Within r²SCAN, wurtzite GaP is found to have a specific heat capacity at constant volume c_V (T = 298 K) of 0.431 kJ/(kg K).
Nd2Zr2O7 (Fd-3m) (temperature: 300) was studied in r²SCAN, where its c-axis κ_lat at room temperature from first-principles Boltzmann transport (r²SCAN) equals 1.76 W/(m K). Experimentally, it has a thermal conductivity of 1.42 W/(m K) (pyrochlore, ceramic, 293 K, approximate value).
Within r²SCAN, orthorhombic Ag₄Ba (Fmmm, No. 69) is found to have a volume-specific absorption cross-section σ_abs/V of a small sphere in H₂O (400–700 nm) of 34 μm²/μm³ and a volume-specific absorption cross-section σ_abs/V of a small sphere in H₂O (700–1350 nm) of 5.3 μm²/μm³.
Within PET-MAD-S 1.6 (machine-learned potential), In4AlNSb4 (R3m) is found to have a wavenumber of the lowest-lying optical phonon at the Brillouin zone centre (negative if imaginary) of -217.7 1/cm.